Computed values

## Au3Ga3S3Te2Se (P31m)
HSE06+D3(BJ) results
calculated VBM–CBM gap: 0.00 eV

## Ag2CdSnSe3S (P1, No. 1)
DFT-HSE06 results
calculated VBM–CBM gap: 1.15 eV

## MnSi3P5 (P1, No. 1)
DFT-HSE06 results
calculated VBM–CBM gap: 1.57 eV

## AuAlTe2 (Cc, No. 9)
DFT-HSE06 results
calculated VBM–CBM gap: 1.50 eV

## χ-WCo3, under uniaxial strain of -2% in the [0001] direction
DFT-HSE06 results
calculated VBM–CBM gap: 0.00 eV

## MgHfIrAl (F-43m, No. 216)
DD-r2SCANH results
calculated VBM–CBM gap: 1.49 eV

## CuCdGaSe3 (Cm, No. 8)
DFT-r2SCAN results
remark: doubtful: the gap is so narrow that the bands may be crossed or inverted
calculated VBM–CBM gap: 0.11 eV

## Pb2Ta2O7 (Fd-3m, No. 227), same cell size and shape as Ca2Ta2O7
DFT-HSE06 results
calculated VBM–CBM gap: 2.33 eV

## CsAcMnTe3 (P2_1/m, No. 11)
DFT-HSE06 results
calculated VBM–CBM gap: 2.46 eV

## CuNiS2 (Pmn2_1, No. 31)
DFT-HSE06 results
calculated VBM–CBM gap: 0.00 eV

## Nb4Mn4Ru4Al3Ga (P-43m, No. 215)
DFT-r2SCAN results
calculated VBM–CBM gap: 0.00 eV

## Hf3MoIr2 (Cmmm)
DFT-PBEsol results
calculated VBM–CBM gap: 0.00 eV

## Sc4Rh3Pd (R-3m, No. 166)
DFT-r2SCAN results
calculated VBM–CBM gap: 0.00 eV

## Cu3GaO6 (Pnma, No. 62)
DFT-r2SCAN results
calculated VBM–CBM gap: 0.75 eV

## Ba2ZrGeO6 (P4/mmm, No. 123)
MS0 results
calculated VBM–CBM gap: 2.20 eV

## HfVRh4Zn2 (P4/mmm, No. 123)
DFT-r2SCAN results
calculated VBM–CBM gap: 0.00 eV